First-principles data

DFT-r2SCAN gives Ba₁₀Cu₁₅O₃₃Y₅ (P1̄, no. 2) a formation energy of -2.1 eV atom⁻¹.
Boltzmann equation in PET-MAD, on a structure that the potential relaxed and DFT didn't predicts that Co₄Ge₃Sn₃Te₆ (R3̄, no. 148) (temperature: 300) has an average phonon thermal conductivity at 300 K from Boltzmann transport with an ML potential of 2.99 W/(m·K), a κ_L along the highest-κ_L direction (BTE, MLIP, 300 K) of 3.38 W/(m·K), a Boltzmann-transport lattice thermal conductivity κ_l along the poorest-conducting direction at 300 K from a machine-learned force field of 2.80 W/(m·K), a lattice thermal conductivity anisotropy ratio κ_max/κ_min at 300 K (BTE, machine-learned potential) of 1.21, a Tr(κ_L)/3 of the isotope-pure crystal at 300 K from the phonon Boltzmann equation with an ML interatomic potential of 3.05 W/(m·K) and a mean frequency-normalised phonon linewidth at 300 K from MLIP-based Boltzmann transport of 0.84 %.
r²SCAN with spin–orbit coupling gives holes in FO₃PRb₂ (Pnma, no. 62) (remark: The holes are so heavy that they may hop rather than move in bands, which the calculation assumes) a thermopower at 300 K for a doping level of 1e+18 cm⁻³ of 718 uV/K, a thermopower at 300 K for a doping level of 1e+19 cm⁻³ of 520 uV/K, a thermopower at 300 K for a doping level of 1e+20 cm⁻³ of 322 uV/K and a thermopower at 300 K for a doping level of 1e+21 cm⁻³ of 131 uV/K.
r²SCAN with HSE06 band edges predicts that a Ni-for-Li substitution (Ni(Li)) in Li₃O₄Sb (P2/c, no. 13) (at (0, 0.65, 0.25) on a 2e lattice site) (remark: further charges may be stable) has a luminescence band width at 300 K for capture of an electron by the defect with charge +2 of 0.76 eV.
DFT-r2SCAN predicts that BiCa₂NZn (P4/mmm, no. 123) (T/K = 300) has a frequency ω at which the normalized cumulative κ_L of 100 nm grains reaches 50% of 67 1/cm and a frequency ω at which the normalized cumulative κ_L of 100 nm grains reaches 90% of 209 1/cm.
r²SCAN+rVV10 predicts that Al(111) on ReB2(10−10) (rhenium diboride structure) has a work of separation W_sep of 3.35 J/m^2, a W_ad (capped at 2γ_metal) of 2.06 J/m^2, a contact angle of 0 degrees and an interlayer distance at the interface of 1.93 Å.
DFT-r2SCAN predicts that PdCrIrO6 (P-31c) has a ρ of 8.06 g/cm3.
r²SCAN+rVV10 predicts that F₄H₇N (R3c, no. 161) has an E_above_hull of 0.0 meV per atom, a crystal binding energy relative to isolated atoms of 3.42 eV atom⁻¹ and a ρ of 1.66 g/cm3.
optB88-vdW predicts that a 2D sheet of Mo₄S₅Se₅W (Cm, no. 8) (1 ML) (remark: doubtful) has a surface ionization potential (IP) of 5.8 eV.
r²SCAN shifted to the HSE06 gap gives CDy₂N₂O₂ (P3̄m1, no. 164) (remark: 4f levels left out) a direct absorption onset at α = 1 μm⁻¹ of 5.97 eV, a theoretical onset–gap separation (E_onset − E_gap) of 0.79 eV, a direct absorption onset at α = 10 μm⁻¹ of 6.32 eV, a direct contribution to the absorption coefficient at 589 nm of 0.00 per μm and a maximum theoretical PV efficiency for a 0.5-micrometer-thick absorber (direct absorption only) of 0.0 %.
DFT-r2SCAN predicts that Fe₈HfZr₃ (R3m, no. 160) has a formation energy of -0.2 eV atom⁻¹.
DFT-HSE06 predicts that F₆MoV (R3̄, no. 148) (+2.25% uniaxial deformation along [112̄0], cell otherwise fixed) has a lowest zone-centre optic mode frequency (negative when imaginary) of 91.19 1/cm.